Computed values

When Fe on Cu's site in Cu2GeTeS2 (space group Imm2) is calculated with the study of a defect (r2SCAN, along one configuration coordinate), the FWHM of the defect emission band at 300 K is 0.20 eV and the total Huang-Rhys (HR) factor of the defect centre is 5.1.
We ran the study of a defect (r2SCAN, along one configuration coordinate) on a gallium substitutional on phosphorus (GaP) in LaP$_7$ (space group P2$_1$/c) and found that its FWHM of the defect emission band at 300 K is 0.33 eV and its total Huang-Rhys (HR) factor of the defect centre is 21.3.
When a tin substitutional on sulfur (SnS) in Ag$_2$S$_3$ (space group Fdd2) is calculated with the study of a defect (r2SCAN+rVV10, along one configuration coordinate), the FWHM of the defect emission band at 300 K is 0.24 eV and the total Huang-Rhys (HR) factor of the defect centre is 8.2.